Compound, Space group, Case, Functional, Remark, Result, observed
Ba₄Au₃Ge, Pmm2, -, r²SCAN, -, ρλ along the worst axis 85.6 ×10⁻¹⁶ Ω m², -
MnGe₂Te₂F₂, P4̄m2, -, r²SCAN, -, conduction-band effective mass 0.32 m_e, -
Sc₃Co₂, C2/m, -, r²SCAN, -, plasma frequency 1.66 eV; r.m.s. Fermi speed 1.87 ×10⁵ m/s; ρλ 35.0 ×10⁻¹⁶ Ω m²; smallest intraband plasma frequency 1.34 eV; maximum Drude plasma frequency 1.95 eV; resistivity × MFP along the best axis 25.7 ×10⁻¹⁶ Ω m², -
tetragonal YSi₂(001) on top of tetragonal TaAs(001), -, -, r2SCAN+rVV10, -, minimum distance across the interface d_min 2.47 Å, -
corundum-type vanadium sesquioxide, -, -, PBEsol+SOC, -, D(E) averaged from about 0.2 eV below to about 0.2 eV above E_F 0.674 states/eV per atom; largest local spin magnetic moment μ_spin 1.147 Bohr magnetons; largest single-atom μ_orb (magnitude) 0.019 Bohr magnetons, ordered moment 1.2 μB (for V)
Mn₅In, Cmmm, -, r²SCAN, doubtful: it relaxed to a cell whose proportions differ from the given one's by over 8%, D(E) averaged from about 0.2 eV below to about 0.2 eV above E_F 0.515 states/eV per atom; spin polarization near the Fermi level -23.97 %; largest local spin magnetic moment μ_spin 4.098 Bohr magnetons, -
Mg2ZrO4, C2/m, -, r²SCAN, -, energy above hull (E_hull) 97 meV atom⁻¹; cohesive energy per atom 6.13 eV per atom; density ρ 3.75 g cm⁻³, -
"non-crystalline PbO-Bi₂O₃-SiO₂ (27.4 mol% PbO and 3.9 mol% Bi₂O₃, balance SiO₂)", -, -, r2SCAN+rVV10, a learned potential made the glass, Cahill-Pohl minimum thermal conductivity at 300 K 0.65 W m-1 K-1; glass-limit thermal conductivity from Cahill's formula for T ≫ Θ_D 0.68 W m-1 K-1; longitudinal sound velocity 3.53 km s⁻¹; transverse elastic wave velocity 2.06 km s⁻¹, -
BaLu₂O₄, Cmcm, 300 K, r²SCAN, -, lattice heat conductivity 7.5 W m-1 K-1; lattice thermal conductivity without isotope scattering 7.5 W m-1 K-1; lattice contribution to the thermal conductivity with 100 nm grains 5.2 W m-1 K-1; lattice thermal diffusivity (D_lat) 3.2 mm²/s; heat capacity at constant volume (C_v) 2.35 MJ/(m³ K); anharmonic phonon linewidth as a percentage of phonon frequency (weighted by heat capacity) 2.3, -
Y₂CF₂, P3̄m1, -, HSE06, -, electronic dielectric constant 5.62; refractive index 2.37; birefringence Δn 0.558; R (below E_g) 0.165; optical polarizability 10.6 Å³ per formula unit, -
Mg₄CuAg, I422, -, r²SCAN, -, formation energy -0.10 eV per atom, -
bilayer TiTeS, -, -, r2SCAN+rVV10, -, layer-breathing force constant per unit area (K_z) 58.4 GPa/nm; tangential interface stiffness (K_t) 17.0 GPa/nm; van der Waals gap (nucleus to nucleus) 3.246 Å, -